First-principles data

Task: estimate the DFT (PBEsol) result for rhombohedral Ba₂BN₂Cl (space group R3̄m, #166).
Answer: volume of the conventional unit cell (hexagonal axes) 423.7 Å³ and number of atoms in the cell 18

Q: What does Stillinger-Weber (force field) give for orthorhombic ordered ZnS₀.₂₅Se₀.₅Te₀.₂₅ (space group Amm2, #38)?
A: The unit cell volume is 377.5 Å³ and the number of atoms in the cell is 16.

Task: estimate the DFT (PBE) result for tetragonal V₈Pt (space group I4/mmm, #139).
Answer: unit-cell volume (Z = 2) 244.8 Å³ and volume per atom 13.60 Å³

Task: estimate the r2SCAN meta-GGA result for tetragonal Cu₂Be₉SnTe₁₂ (space group P4̄2m, #111).
Answer: unit-cell volume 1737 Å³ and number of atoms in the cell 72

Q: What does PET-MAD-S 1.6+D3(BJ) (machine-learned potential) give for tetragonal AuI (space group P4₂/ncm, #138)?
A: The volume of the unit cell is 252.8 Å³ and the number of atoms in the cell is 8.

Task: estimate the MACE-MPA-0 (machine-learned potential) result for FePdAs2Se2 (space group P21).
Answer: conventional cell volume (Z = 2) 210.4 Å³

Q: What does r2SCAN meta-GGA give for tetragonal ScAg₂O₄ (space group I4₁/a, #88)?
A: The cell volume V (28 atoms) is 323.7 Å³.

Task: estimate the optPBE-vdW result for Sn3TeSe5 (space group R3).
Answer: cell volume (hexagonal axes) 780.3 Å³ and number of formula units Z 3

Task: estimate the r2SCAN+D3(BJ) result for trigonal La₄Sb₂S₃ (space group P3̄m1, #164).
Answer: unit cell volume (9 atoms) 286.1 Å³

Task: estimate the rigid-ion Morse (force field) result for 1T-Li₂NiO₂.
Answer: unit-cell volume (Z = 1) 42.91 Å³ and volume per atom 8.582 Å³

Task: estimate the WC result for trigonal AgInTe₂ (space group P3m1, #156).
Answer: unit cell volume 132.1 Å³ and number of formula units Z 1

Q: What does optB88-vdW give for orthorhombic Mg₄SnS₅ (space group Immm, #71)?
A: The unit cell volume (20 atoms) is 396.8 Å³ and the volume per atom is 19.84 Å³.

Q: What does DFT-LDA give for tetragonal Cu₃Ga₂Sb (space group P4/mmm, #123)?
A: The conventional cell volume (6 atoms) is 89.01 Å³ and the volume per atom is 14.83 Å³.

Q: What does AM05 give for rhombohedral Mg₆As₂PBr₃ (space group R32, #155)?
A: The volume of the conventional unit cell (hexagonal axes) is 935.9 Å³ and the number of formula units Z is 3.

Task: estimate the rVV10 result for hexagonal BN (space group P6₃/mmc, #194).
Answer: conventional cell volume (4 atoms) 36.67 Å³

Q: What does HSEsol give for tetragonal In₂GeSe (space group I4̄2d, #122)?
A: The conventional cell volume is 459.0 Å³ and the number of formula units Z is 4.

Task: estimate the r2SCAN+SOC result for AgBiS2 (space group P-4m2).
Answer: unit cell volume 111.3 Å³ and number of atoms in the cell 4

Task: estimate the r2SCAN meta-GGA result for NiO2 (space group C2/m).
Answer: unit-cell volume 158.6 Å³ and number of formula units Z 6

Q: What does r2SCAN meta-GGA give for tetragonal Zr₂Rh₂Sn (space group P4/mbm, #127)?
A: The cell volume V is 186.5 Å³ and the number of formula units Z is 2.

Q: What does HSE06 hybrid DFT give for monoclinic NaAg₂Mg₂Ga₃S₈ (space group P2, #3)?
A: The unit cell volume (Z = 1) is 358.9 Å³.

Q: What does Stillinger-Weber (force field) give for rhombohedral CdZn₅S₆ (space group R3m, #160)?
A: The unit cell volume (hexagonal axes) is 740.4 Å³ and the number of atoms in the cell is 36.

Q: What does PET-OMat-S (machine-learned potential) give for trigonal TiCrN (space group P3m1, #156)?
A: The volume of the unit cell is 32.83 Å³ and the number of atoms in the cell is 3.

Task: estimate the r2SCAN+rVV10 result for monoclinic Ag₄CoS₃ (space group P2₁/c, #14).
Answer: volume of the conventional unit cell 1144 Å³ and number of formula units Z 8

Q: What does r2SCAN meta-GGA give for MnGa (space group P21)?
A: The volume of the conventional unit cell (8 atoms) is 119.1 Å³.

Task: estimate the DFT (PBEsol) result for monoclinic Zr₃CN₂ (space group Cm, #8).
Answer: cell volume V 149.3 Å³ and number of formula units Z 2

Q: What does DFT-LDA give for 2H-WS₂?
A: The unit-cell volume is 102.5 Å³ and the number of atoms in the cell is 6.

Task: estimate the HSE06 hybrid DFT result for rhombohedral NiY₂SiO₆ (space group R3̄, #148).
Answer: unit-cell volume (hexagonal axes, 30 atoms) 307.3 Å³

Task: estimate the r2SCAN+D3(BJ) result for trigonal IrSF (space group P3m1, #156).
Answer: cell volume V 45.91 Å³ and number of formula units Z 1

Q: What does PET-OMat-S (machine-learned potential) give for KRb2Sc3Te6 (space group Cm)?
A: The volume of the unit cell is 824.3 Å³ and the number of atoms in the cell is 24.

Q: What does DFT (PBEsol) give for monoclinic Ga₂NP (space group Cm, #8)?
A: The cell volume V (16 atoms) is 245.9 Å³.

Task: estimate the PET-OMAD-S (machine-learned potential) result for Cu2ZnSnSe4 (space group I-42m).
Answer: unit cell volume (16 atoms) 362.0 Å³

Q: What does HISS give for orthorhombic YRh₂AlGa (space group Fmm2, #42)?
A: The cell volume (Z = 4) is 350.8 Å³.